Q: What does DFT-HSE06 give for Zn5Al6SiO16 [#10]?
A: The volume of the conventional unit cell (Z = 1) is 266.0 Å³ and the volume per atom is 9.500 Å³.

Q: What does DFT-r2SCAN give for Ca18HfOsMo4O36 [#147]?
A: The unit cell volume (Z = 1) is 837.6 Å³.

Task: estimate the r2SCAN+rVV10 result for Cs3Am2Cl8 [P-1].
Answer: unit cell volume 454.9 Å³ and number of atoms in the cell 13

Q: What does r2SCAN+rVV10 give for LuAuS2 [#194]?
A: The cell volume V is 196.9 Å³, the number of atoms in the cell is 8 and the volume per atom is 24.61 Å³.

Task: estimate the AM05 result for β-copper monochloride.
Answer: volume of the conventional unit cell 76.69 Å³, number of atoms in the cell 4 and volume per atom 19.17 Å³

Q: What does DFT-PBE give for LaCoO3 [R-3c]?
A: The unit cell volume (hexagonal axes) is 342.4 Å³ and the number of formula units Z is 6.

Task: estimate the DFT-PBEsol result for Ag2GeSn [P4/mmm].
Answer: cell volume V 76.63 Å³ and number of formula units Z 1

Task: estimate the r2SCAN+rVV10 result for Mg2YBiO6 [R3].
Answer: unit-cell volume (hexagonal axes, 30 atoms) 362.2 Å³

Q: What does HSE06+D3 give for K4Na2(O2)3 [#61]?
A: The cell volume V (48 atoms) is 770.4 Å³ and the volume per atom is 16.05 Å³.

Task: estimate the DFT-r2SCAN result for rubidium hydrogen selenate [#1].
Answer: cell volume 337.5 Å³ and number of formula units Z 3

Q: What does PET-OMat-S (machine-learned potential) give for MoNiSi [#216]?
A: The unit-cell volume is 174.3 Å³ and the number of formula units Z is 4.

Q: What does DFT-r2SCAN give for CaMgH [#129]?
A: The volume of the unit cell is 125.5 Å³ and the number of formula units Z is 2.

Q: What does HISS give for Al3In5 [#38]?
A: The unit cell volume is 366.1 Å³, the number of formula units Z is 2 and the volume per atom is 22.88 Å³.

Q: What does DFT-PBEsol give for indium(II) sulfide [#221]?
A: The conventional cell volume is 39.47 Å³ and the number of atoms in the cell is 2.

Task: estimate the r2SCAN+rVV10 result for chalcopyrite copper indium ditelluride.
Answer: unit-cell volume 477.0 Å³, number of atoms in the cell 16 and volume per atom 29.81 Å³

Q: What does DFT-r2SCAN give for Ga10Si2O19 [#36]?
A: The unit-cell volume (124 atoms) is 1463 Å³.

Q: What does DFT-r2SCAN give for CaAu2Zn5 [#71]?
A: The volume of the conventional unit cell (16 atoms) is 288.8 Å³.

Q: What does MACE-MPA-0 (machine-learned potential) give for BPSe4 [I-4]?
A: The conventional cell volume is 298.2 Å³ and the number of atoms in the cell is 12.

Task: estimate the DFT-r2SCAN result for Ba5Hf3Sb2O15 [#12].
Answer: conventional cell volume (Z = 4) 1490 Å³

Q: What does DFT-PBE give for W2MoSi6 [#21]?
A: The unit cell volume is 244.6 Å³ and the number of formula units Z is 2.

Q: What does DFT (LDA) give for Li2TlI3 [P-4m2]?
A: The conventional cell volume is 187.1 Å³ and the number of formula units Z is 1.

Q: What does SevenNet-0 (machine-learned potential) give for AlBAsSb [#160] (remark: doubtful: it relaxed to a cell whose proportions differ from the given one's by over 8%)?
A: The unit cell volume (hexagonal axes, 12 atoms) is 242.1 Å³.

Task: estimate the DFT-PBEsol result for KPS3 [#71].
Answer: cell volume V 507.4 Å³, number of formula units Z 4 and volume per atom 25.37 Å³

Task: estimate the rev-vdW-DF2 result for GeSiCSn [#160].
Answer: volume of the conventional unit cell (hexagonal axes, 12 atoms) 210.9 Å³